Simulation summary

Crystal  Space group  Case  Functional  Result
B4 Fe3 Mn2  Immm, orthorhombic  -  r²SCAN  G 151.1 GPa; Young's modulus (Y) 362 GPa
O3-NaScO2  -  V_{O}×, periodic cell with 28 atoms  GGA-PBE  mean outward displacement of first-shell atoms from the defect site 0.054 Å; largest atomic shift in the host crystal 0.054 Å
Cu4 O8 Th1  I4/mmm, tetragonal  -  r²SCAN  crystal density 5.12 g/cm3; atomisation energy per atom 4.64 eV per atom
Al1 Ni1 Th1  P-62m, hexagonal  -  GGA-PBEsol  magnetic moment per atom 0.00 μ_B/atom
Al1 B1 P2  R3m, rhombohedral  +0.8% uniaxial deformation along [0001]  GGA-PBEsol  isotropic aggregate VS 5.269 km s⁻¹; θD from the mean sound velocity 690.6 K
Ac1 Ru1 Si1  P4/nmm, tetragonal  -  r²SCAN  crystal density 8.16 g/cm3; atomisation energy per atom 5.60 eV per atom; total density of states (TDOS) at EF 0.635 per eV per atom
HfZrTi2N4  I-4m2  -  GGA-PBEsol  V/N 10.6 Å³ per atom
Cu2 P5 Si3  Cm, monoclinic  -  r²SCAN  crystal density 3.43 g/cm3; energy relative to competing phases 39 meV/atom; atomisation energy per atom 4.10 eV per atom; total density of states (TDOS) at EF 0.19 per eV per atom